DFT results

r²SCAN gives Sr2ZnIn2 (Amm2) a plasma frequency of 4.65 eV, a rms Fermi velocity of 6.83 ×10⁵ m/s, a resistivity times mean free path of 16.5 ×10⁻¹⁶ Ω m², a lowest plasma frequency of 4.07 eV, a highest plasma frequency of 5.62 eV and a resistivity times mean free path along best axis of 11.3 ×10⁻¹⁶ Ω m². r²SCAN gives In3AlP3As (Amm2) a density of 4.481 g/cm³, a mean distance to the nearest neighbour of 2.472 Å, a lattice constant a of 4.138 Å, a lattice constant b of 8.256 Å, a lattice constant c of 11.70 Å and a mean distance from the Al site to its 4 nearest neighbours of 2.442 Å.